{"compound": "V-Mn-Sn compound V3Mn3Sn2", "space_group": "Pm", "method": "PBEsol", "cell volume V [Å³]": 112.1, "number of formula units Z": 1}
{"compound": "Co-Ni compound Co13Ni16", "space_group": "I-43m", "method": "r2SCAN", "cell volume (58 atoms) [Å³]": 626.4, "volume per atom [Å³]": 10.80}